Calculated properties

N12-SX run on tetragonal CsCuC₂ (space group P4₂/mmc, no. 131), neutral V_Cu defect, 32 atoms/cell finished: calculated widest DOS gap near the Fermi level EF = 2.170 eV, calculated energy separation between the highest filled and lowest empty states = 0.467 eV, total spin moment per cell = 1 μ_B
HISS run on LiCrBr₄, neutral Cr_Li defect in a sheet, 36 atoms/cell (remark: doubtful) finished: calculated widest DOS gap near the Fermi level EF = 1.183 eV
HSEsol run on monoclinic Cs₂BaI₄ (space group C2/m, no. 12) finished: calculated widest DOS gap near the Fermi level EF = 4.309 eV, calculated energy separation between the highest filled and lowest empty states = 4.309 eV
HSE06 hybrid DFT run on monoclinic Ba₂NbN₃ (space group C2/c, no. 15), neutral V_N defect (site 2 of 4), 24 atoms/cell (remark: doubtful) finished: calculated widest DOS gap near the Fermi level EF = 1.316 eV, total spin moment per cell = 0.000 μ_B, maximum local spin moment = 0.000 μ_B
HSE06+D3(BJ) run on hexagonal ordered MoSSe₀.₅Te₀.₅ (space group P6̄m2, no. 187), Br_Se defect, 1 out of 6 finished: calculated widest DOS gap near the Fermi level EF = 0.644 eV, calculated energy separation between the highest filled and lowest empty states = 0.000 eV
r2SCAN meta-GGA run on tetragonal AgCu₂PS₄ (space group I4̄2m, no. 121), Cd_Cu defect, 1 out of 8 finished: calculated widest DOS gap near the Fermi level EF = 1.353 eV, calculated energy separation between the highest filled and lowest empty states = 0.000 eV
DFT (PBEsol) run on chalcopyrite zinc silicon phosphide, Sn_Si defect, 1 out of 8 finished: calculated widest DOS gap near the Fermi level EF = 1.164 eV, calculated energy separation between the highest filled and lowest empty states = 1.164 eV; vs experimental value: undoped ZnSiP2 (chalcopyrite, I-42d): band gap = 2.1 eV
HSE06 hybrid DFT run on rhombohedral K₄BeAs₂ (space group R3̄m, no. 166), Se_As defect, 1 out of 8 finished: calculated widest DOS gap near the Fermi level EF = 1.199 eV, calculated energy separation between the highest filled and lowest empty states = 0.000 eV